Compound & Symmetry & Theory & Result \\
\hline
MnFe2PdNi8 & P4mm & PBE & cell volume 139.8 Å³; number of atoms in the cell 12 \\
Al₃RhTi₂ & P3m1, No. 156 & vdW-DF-C09 & cell volume 95.11 Å³; number of formula units Z 1 \\
CrRh6Pd & P4/mmm & PET-OMat-S (machine-learned potential) & cell volume 111.2 Å³; number of atoms in the cell 8 \\
Zn₇W & Fm-3m, No. 225 & PET-OMat-S (machine-learned potential) & cell volume (Z = 4) 478.0 Å³; volume per atom 14.94 Å³ \\
MnMoV₂ & Fm-3m, No. 225 & PET-OMat-S (machine-learned potential) & cell volume (16 atoms) 211.4 Å³ \\
SnGeTeSe & R3m, No. 160 & r2SCAN+rVV10 & cell volume (hexagonal axes) 361.1 Å³; number of formula units Z 3 \\
AlAu & Pnma, No. 62 & r2SCAN & cell volume 137.8 Å³; number of formula units Z 4 \\
In₂Ir₂B & Immm, No. 71 & r2SCAN & cell volume 159.4 Å³; number of atoms in the cell 10 \\
elpasolite BiAgCs₂Br₆ & - & rev-vdW-DF2 & cell volume (40 atoms) 1440 Å³; volume per atom 35.99 Å³ \\
ordered In₀.₆Ga₀.₄As & C2, No. 5 & PBEsol & cell volume (20 atoms) 516.8 Å³; volume per atom 25.84 Å³ \\
Sc2ZrAl6 & P6/mmm & PBEsol & cell volume 160.5 Å³; number of formula units Z 1; volume per atom 17.83 Å³ \\
MgNi2IrB & P4/mmm & r2SCAN & cell volume 60.15 Å³; number of formula units Z 1; volume per atom 12.03 Å³ \\
ordered Ta₀.₅Nb₀.₅C & Pmmn, No. 59 & PBE & cell volume (8 atoms) 90.02 Å³; volume per atom 11.25 Å³ \\
Tl₄SiS₄ & Cc, No. 9 & HSE06 & cell volume 1081 Å³; number of atoms in the cell 36 \\
Lu₄S₄TeSe & C2/m, No. 12 & WC & cell volume 521.0 Å³; number of atoms in the cell 20; volume per atom 26.05 Å³ \\
TcMn6Ir6 & P4/m & r2SCAN & cell volume (26 atoms) 354.9 Å³ \\
wurtzite InSb & - & PBE & cell volume (Z = 2) 147.7 Å³ \\
Ni₅Pt₆Co & Cmmm, No. 65 & PBEsol & cell volume (Z = 2) 308.9 Å³; volume per atom 12.87 Å³ \\
matlockite-type BaFBr & P4/nmm & PBEsol & cell volume 146.5 Å³; number of formula units Z 2; volume per atom 24.42 Å³ \\
InTiZr₄ & P4/mmm, No. 123 & HSE06 & cell volume 132.3 Å³; number of formula units Z 1 \\
Cr₂Nb₂V₃ & C2/m, No. 12 & r2SCAN & cell volume 196.7 Å³; number of formula units Z 2 \\
NiLi₆OF₆ & I4/mmm, No. 139 & PBE+U & cell volume (28 atoms) 240.5 Å³; volume per atom 8.590 Å³ \\
VHfCN & P4/mmm, No. 123 & PET-OMat-S (machine-learned potential) & cell volume 43.11 Å³; number of atoms in the cell 4 \\
Rb₃Y₂As₃O₁₂ & C2, No. 5 & r2SCAN & cell volume 1252 Å³; number of formula units Z 4; volume per atom 15.65 Å³ \\
Mo₃W₄ & R-3m, No. 166 & PBEsol & cell volume (hexagonal axes) 326.2 Å³; number of atoms in the cell 21 \\
Ti₂SiAsTe₂ & P-4m2, No. 115 & HSE06+D3(BJ) & cell volume (Z = 1) 113.2 Å³ \\
LiAgSe & Cmme & PBEsol & cell volume 253.1 Å³; number of atoms in the cell 12 \\
Ga₂Ag₆Ca₃Sr & R3m, No. 160 & r2SCAN+SOC & cell volume (hexagonal axes, 36 atoms) 788.8 Å³ \\
Nb₂LaO₆ & C2/m, No. 12 & PBEsol & cell volume (Z = 2) 252.2 Å³ \\
cubic BaF₂ & - & HSE06 & cell volume 239.2 Å³; number of formula units Z 4 \\
NbFeCa₂O₆ & P4/mmm, No. 123 & SevenNet-l3i5 (machine-learned potential) & cell volume 127.1 Å³; number of atoms in the cell 10 \\
TcO₄Se & P2₁/m, No. 11 & r2SCAN+rVV10 & cell volume 146.2 Å³; number of atoms in the cell 12 \\